Simulation summary

PdPt2La3Mg3 (P-62m) by PET-OMat-S (machine-learned potential) -> conventional cell volume (9 atoms) 215.2 Å³
Hf2Zr2C3N (R3m) by DFT-PBE -> cell volume V (hexagonal axes) 302.6 Å³, number of formula units Z 3
ZrSiO4 (Cmmm) by r2SCAN+D3(BJ) -> cell volume V 122.7 Å³, number of atoms in the cell 12
In2BaTl2I6 (I4/mmm) by r2SCAN+rVV10 -> volume of the conventional unit cell 872.1 Å³, number of formula units Z 2
VHfMg2N4 (I-4m2) by DFT (r2SCAN) -> volume of the conventional unit cell (Z = 2) 164.3 Å³
Zn4NiCa (P-6m2) by SevenNet-0 (machine-learned potential) -> cell volume V (6 atoms) 100.9 Å³, volume per atom 16.82 Å³
Nb3Sr2BaO9 (P4/mmm) by SevenNet-0 (machine-learned potential) -> cell volume 208.4 Å³, number of formula units Z 1, volume per atom 13.89 Å³
double perovskite ReBa2LiO6 (Fm-3m) by DFT-PBEsol -> unit cell volume (40 atoms) 531.7 Å³
LaNa2KI6 (R3) by DFT-PBEsol -> cell volume V (hexagonal axes, Z = 3) 1262 Å³
CrCoAl (I4mm) by WC -> unit cell volume 69.03 Å³, number of formula units Z 2
ZnCd3S4 (I-42m) by hybrid DFT (HSE06) -> conventional cell volume 383.8 Å³, number of formula units Z 2
YNaSSe (Cmmm) by hybrid DFT (HSE06) -> conventional cell volume 381.9 Å³, number of formula units Z 4
hcp Rh (P63/mmc) by GFN1-xTB (tight binding) -> unit cell volume 28.80 Å³, number of atoms in the cell 2
PdLiO6Cl (P312) by DFT-PBE -> unit cell volume (Z = 1) 97.35 Å³
In4Pt9Sc (P63/mmc) by DFT (r2SCAN) -> unit cell volume 502.3 Å³, number of atoms in the cell 28
ordered Ba0.5Sr0.5In3 (Pmm2) by DFT (r2SCAN) -> cell volume (8 atoms) 243.4 Å³, volume per atom 30.42 Å³
In4Se3 (Pnnm) by BLYP (remark: it relaxed far from the starting structure) -> unit-cell volume (28 atoms) 948.9 Å³
CdI2-type HfSe2 by r2SCAN+D3(BJ) -> cell volume 75.24 Å³, number of formula units Z 1
Sn2Pd10TeSe3 (Amm2) by r2SCAN+D3(BJ) -> unit cell volume 589.7 Å³, number of formula units Z 2, volume per atom 18.43 Å³
Ta2SnLiS4 (P-3m1) by r2SCAN+rVV10 -> volume of the unit cell 142.9 Å³, number of formula units Z 1
Au2Ho (I4/mmm) by SCAN -> unit cell volume (Z = 2) 119.6 Å³, volume per atom 19.93 Å³
InZnAg2La (Cmcm) by DFT (r2SCAN) -> unit-cell volume 456.3 Å³, number of atoms in the cell 20, volume per atom 22.81 Å³
In4PAsSb2 (Amm2) by r2SCANh -> unit cell volume 489.7 Å³, number of formula units Z 2, volume per atom 30.61 Å³
Ni3Pd3Ge2Si (Pm) by PET-OMat-S (machine-learned potential) -> cell volume V (Z = 1) 122.0 Å³